r²SCAN gives Sc2Sb (P4/nmm) a hyperbolic bandwidth of 0.00 eV, a CIE 1976 a,b chroma of 9, a lightness L* of 66, a red–green coordinate a* of 9, a b* value of -2 and a minimum plasma energy over polarizations of 1.66 eV. r2SCAN+U predicts that CoSeO3·H2O (P-1) has a crystallographic density Dx of 3.24 g/cm^3. HSE gives mercury cadmium bromide (HgCd2Br6) (P-31m) a calculated band gap Eg of 3.14 eV. r2SCAN+rVV10 predicts that CsBrCl4 (P-1) has a crystallographic density Dx of 3.15 g/cm^3, a formation energy with respect to competing phases of 8 meV/atom and a cohesive energy of the solid of 2.20 eV per atom. LDA gives half-Heusler HfPtGe a formation energy from the elements of -1.02 eV per atom. at 0 K, LDA gives NaMgRhH6 (F-43m) a largest clamped electro-optic coefficient of 5.04 pm/V, a maximum n³r (clamped) of 54.6 pm/V and a maximum ratio of clamped n³r to the dielectric constant in the field direction of 3.87 pm/V. r²SCAN gives K2Te (Fm-3m) (remark: doubtful) a reciprocal of the direction-averaged inverse hole effective mass of 7.775 mₑ. r²SCAN predicts that scandium thallium boride (Sc3TlB) (Pm-3m) has a width of the transparency window above the lowest plasmon of 0.00 eV, a hyperbolic bandwidth of 0.00 eV, a lightness L* of 74, a minimum plasma energy over polarizations of 2.84 eV and a plasmonic FOM (−Re ε/Im ε) at 633 nm of 0.00. GGA-PBE gives rock-salt strontium oxide a bulk modulus K of 85 GPa. In experiments on it, the bulk modulus is 91 GPa (halite, 298 K, isothermal). r²SCAN gives intermetallic LiPtAl2(331) surface (Fm-3m) a surface formation energy of 1.33 J/m2. r²SCAN gives B2 Ba1 Se4 (I422) a cell volume per atom of 24.9 Å3/atom. r2SCAN+U gives magnesium fluoride (Pnma) (no spin) a crystallographic density Dx of 2.97 g/cm^3. In experiments on MgF2 (sellaite, P42/mnm), the density is 3.177 g/cm³ (X-ray). r²SCAN gives Fe1 Na2 S4 Si1 (I222) a cell volume per atom of 26.9 Å3/atom. r²SCAN gives lutetium iridium boride (LuIr3B2) (P6/mmm) a crystallographic density Dx of 16.25 g/cm^3, a cohesive energy of the solid of 7.08 eV per atom and an electronic density of states at the Fermi level N(EF) of 0.30 per eV per atom. HSE predicts that scandium tin sulfide (Sc4Sn3S12) (P2/m) has a calculated band gap Eg of 1.79 eV. GGA-PBEsol gives titanium molybdenum nitride (TiMoN) (I-4m2) a formation energy from the elements of -0.95 eV per atom.